Computed values

PBEsol+DMFT run on rhombohedral Al2Co3Mo3 (R32, No. 155) finished: electronic specific heat coefficient C_el/T = 21.760 mJ/(mol K²)
r²SCAN run on orthorhombic AlNb6Ta (Cmmm, No. 65) finished: energy above hull (E_hull) = 46 meV atom⁻¹, E_coh = 6.36 eV/atom, electronic density of states at the Fermi level N(E_F) = 1.08 per eV per atom, Sommerfeld constant without mass enhancement = 20.40 mJ/(mol K²), density = 8.97 g/cm3, formation energy with SOC = -0.088 eV/atom
r²SCAN run on tetragonal Pt5CoAs (P4/mmm, No. 123) finished: energy above hull (E_hull) = 15 meV atom⁻¹, E_coh = 5.34 eV/atom, electronic density of states at the Fermi level N(E_F) = 0.42 per eV per atom, Sommerfeld constant without mass enhancement = 7.00 mJ/(mol K²), density = 16.91 g/cm3, formation energy with SOC = -0.162 eV/atom
r²SCAN run on orthorhombic Yb2Ge (Pnma, No. 62) finished: energy above hull (E_hull) = 0.0 meV atom⁻¹, E_coh = 3.37 eV/atom, electronic density of states at the Fermi level N(E_F) = 0.42 per eV per atom, Sommerfeld constant without mass enhancement = 3.00 mJ/(mol K²), density = 9.01 g/cm3, formation energy with SOC = -0.721 eV/atom
r²SCAN run on tetragonal Ga3PdLa (I-4m2, No. 119) finished: energy above hull (E_hull) = 47 meV atom⁻¹, E_coh = 4.08 eV/atom, electronic density of states at the Fermi level N(E_F) = 0.38 per eV per atom, Sommerfeld constant without mass enhancement = 4.45 mJ/(mol K²), density = 7.67 g/cm3
r²SCAN run on Bi2In3O8 (C2/m) finished: energy above hull (E_hull) = 101 meV atom⁻¹, E_coh = 4.13 eV/atom, electronic density of states at the Fermi level N(E_F) = 0.33 per eV per atom, Sommerfeld constant without mass enhancement = 10.0 mJ/(mol K²), density = 7.81 g/cm3, formation energy with SOC = -1.397 eV/atom
r²SCAN run on brownmillerite-type dicalcium aluminate (Ca2Al2O5) finished: lattice vibrational entropy at 50 K = 4.5 J/(mol K), lattice vibrational entropy at 100 K = 25.2 J/(mol K), lattice vibrational entropy at 200 K = 85.5 J/(mol K), lattice vibrational entropy at 298 K = 143.1 J/(mol K), lattice vibrational entropy at 600 K = 273.6 J/(mol K), lattice vibrational entropy at 1000 K = 381.6 J/(mol K)
r²SCAN run on AgScW2O8 (C2/c) finished: constant-volume heat capacity (Cv, 50 K) = 43 J/(mol K), constant-volume heat capacity (Cv, 100 K) = 101 J/(mol K), constant-volume heat capacity (Cv, 200 K) = 181 J/(mol K), constant-volume heat capacity (Cv, 298 K) = 226 J/(mol K), constant-volume heat capacity (Cv, 600 K) = 275 J/(mol K), constant-volume heat capacity (Cv, 1000 K) = 289 J/(mol K)
r²SCAN run on YNb2Fe2 (I4/mmm) finished: energy above hull (E_hull) = 181 meV atom⁻¹, E_coh = 5.11 eV/atom, electronic density of states at the Fermi level N(E_F) = 0.55 per eV per atom, Sommerfeld constant without mass enhancement = 6.50 mJ/(mol K²), density = 7.09 g/cm3
r²SCAN run on TaW3 (Fm-3m) finished: lattice vibrational entropy at 50 K = 8.4 J/(mol K), lattice vibrational entropy at 100 K = 39.2 J/(mol K), lattice vibrational entropy at 200 K = 93.6 J/(mol K), lattice vibrational entropy at 298 K = 130.4 J/(mol K), lattice vibrational entropy at 600 K = 198.0 J/(mol K), lattice vibrational entropy at 1000 K = 248.8 J/(mol K)
PBEsol+DMFT run on Ru3Co4Ga (P4/mmm) finished: electronic specific heat coefficient C_el/T = 42.592 mJ/(mol K²)
r²SCAN run on Mg2In2Ga15 (R-3m) finished: energy above hull (E_hull) = 118 meV atom⁻¹, E_coh = 2.61 eV/atom, electronic density of states at the Fermi level N(E_F) = 0.39 per eV per atom, Sommerfeld constant without mass enhancement = 17.7 mJ/(mol K²), density = 5.83 g/cm3